formula, space group, system, observed, method, remark, result
Br6Li2Ru, R-3, -, -, revTPSS, doubtful: it includes the strain energy of another functional's geometry, formation energy -0.91 eV per atom
SrRh6B4, P6/mmm, -, -, r2SCAN, -, states at the Fermi level 0.28 per eV per atom
Cu6BiSn, P-6m2, -, -, SevenNet-l3i5 (machine-learned potential), -, volume 15.5 Å³ per atom
YPdIn2, Cmcm, -, -, r2SCAN, -, formation energy -0.76 eV per atom
B2BaRh2, I4/mmm, -, -, r2SCAN, -, bulk modulus 98 GPa
monoclinic zirconium(IV) oxide, -, "ε_[010] = -3.6%, uniaxial", "unstrained ZrO2 (monoclinic, P21/c): band gap = 5.83 eV (direct)", HSE06, -, theoretical band gap 5.49 eV
Co2F7, C2/c, -, -, r²SCAN+U, the magnetic order is undecided, magnetic moment 0.00 μB per atom
AsScTi, P4/nmm, -, -, r²SCAN+DMFT at 600 K with a fixed double counting, -, "magnetic ions' share of the states at the poorer edge of the gap by DMFT, taken as 0 if there is no gap or a wide band sets it 0.00 %"
CrMnNbW, F-43m, -, -, r2SCAN, -, shear modulus 121 GPa; Young's modulus 315 GPa; Poisson ratio 0.30; density 11.5 g/cm³; hydrostatic bulk modulus 264 GPa; universal anisotropy index 0.58
ZnPdPt2O6, Cmmm, holes, -, r²SCAN with spin–orbit coupling, "The undoped crystal's own electrons and holes change the coefficient by 10 μV/K or more up to 10¹⁹ per cm³ at 900 K, and the second set's often at heavier doping and lower temperature too. Those values hang on the gap, and on giving electrons and holes the same relaxation time. r2SCAN usually makes a gap too narrow. HSE06 gives these bands a gap of 2.18 eV", highest power factor over relaxation time (300 K) 22 ×10¹⁰ W/(m K² s); highest power factor over relaxation time (600 K) 37 ×10¹⁰ W/(m K² s); highest power factor over relaxation time (900 K) 46 ×10¹⁰ W/(m K² s)
CaH9K3Mg2, P-3m1, -, -, r2SCAN, -, quadrupole coupling size (Mg) 0.359 MHz; highest NQR line (Mg) 0.108 MHz
RbKSb2S4, C2, -0.8% biaxial strain in the (001) plane, -, PET-OMat-S+D3(BJ) (machine-learned potential), -, lowest optical phonon at the zone centre (negative if imaginary) 42.47 cm⁻¹
C2/m Ni3Sn4(001) on R-3 In6WO12(11-20), -, -, -, r²SCAN+rVV10, this method failed a lab check: work of separation, work of separation 1.25 J/m²
Bi2CoTi4, I4/mcm, -, -, r2SCAN, -, bulk modulus 87 GPa
Cs4HfO4, C2/m, -, -, LDA, doubtful, hole mass (harmonic mean over directions) 4.308 m_e
P3221 CaIr2P2(10-10)/P63/mmc MnTe(11-20) interface, -, -, -, r²SCAN+rVV10 with HSE06 band edges, -, valence offset (film less substrate) -0.14 eV; conduction offset (film less substrate) -0.54 eV
Au2BaGeS3Se, P1, -, -, r²SCAN and r²SCAN+rVV10, signs depend on the cell's orientation, Pockels coefficient (r31) -6.50 pm/V; Pockels coefficient (r21) 5.57 pm/V; Pockels coefficient (r53) -2.53 pm/V; Pockels coefficient (r62) 1.82 pm/V; Pockels coefficient (r12) 0.76 pm/V; Pockels coefficient (r33) 0.74 pm/V
Mo7N6Pd4V, R3m, -, -, r2SCAN, -, magnetic moment 0.00 μB per atom
Fe8MnO16Zn3, P-4m2, evaluated at temperature T = 300 K, -, r²SCAN+U, -, lattice thermal conductivity (a) 18 W/(m K); lattice thermal conductivity (b) 18 W/(m K); lattice thermal conductivity (c) 18 W/(m K)
(102) As2BaHg2O8 surface, P-1, -, -, r2SCAN, -, surface energy 0.39 J/m²
Pt2RhSi, C2/m, -, -, r2SCAN, -, field gradient Vzz (Rh) -3.06 ×10²¹ V/m²; field gradient Vzz (Si) -2.65 ×10²¹ V/m²; field gradient's asymmetry (Si) 0.41
Al4PAs3, Pm, -, -, PBEsol, -, hole mass (harmonic mean over directions) 0.315 m_e; shear modulus (Hill average) 39.42 GPa; Young's modulus (Hill average) 100.8 GPa; Poisson's ratio (Hill average) 0.278; Vickers hardness (empirical estimate) 5.953 GPa
ErPtSn, P-62m, -, -, r2SCAN, -, resistivity times mean free path along worst axis 48.1 ×10⁻¹⁶ Ω m²
indium(II) selenide (InSe), Pnnm, -, "InSe (ε and β): band gap = 1.25 eV (298 K, direct, approximate)", r2SCAN, -, theoretical band gap 1.27 eV
V4Mo3Al, P4/mmm, -, -, r2SCAN, -, mean Bader charge (V) 0.59 e; mean Bader charge (Mo) -0.79 e; mean Bader charge (Al) 0.03 e
MoNb4Ta2, P-1, -, -, r2SCAN, -, width of hyperbolic range 0.00 eV; mean interband ε2 from 800 to 2500 nm 27
ZnPtTeO6, P-31c, -, -, r2SCAN, -, mean phonon frequency (Zn) 142 cm-1; mean phonon frequency (Pt) 207 cm-1; mean phonon frequency (Te) 253 cm-1; mean phonon frequency (O) 490 cm-1
cubic perovskite BaNbO3, -, "neutral barium vacancy (V(Ba)), Ba-rich regime", -, r2SCAN, -, formation energy 2.84 eV
tetraphosphorus trisulfide (P4S3), Pnma, -, "P4S3 (phase not stated): density = 2.03 g/cm³ (290 K, orthorhombic)", r²SCAN+rVV10, -, density 2.15 g/cm³; energy above competing phases 4 meV/atom; cohesive energy 3.50 eV/atom
BF2H2N, Cmc21, -, -, r²SCAN+rVV10, -, electron density of states mass 0.61 m_e; effective density of conduction states at 300 K 1.2e+19 per cm³; distance to the next conduction band 2.58 eV; hole mass 1.9 m_e; hole density of states mass 3.9 m_e; effective density of valence states at 300 K 1.9e+20 per cm³
NiZn2Zr, Cmcm, -, -, r2SCAN, -, reflectance (450 nm) 56 %; reflectance (550 nm) 57 %; reflectance (633 nm) 55 %; reflectance (650 nm) 56 %
LaO4Y, Cm, evaluated at temperature T = 300 K, -, r2SCAN, -, median free path (heat carriers) 33 nm; median speed (heat carriers) 3.1 km/s; median lifetime (heat carriers) 9.9 ps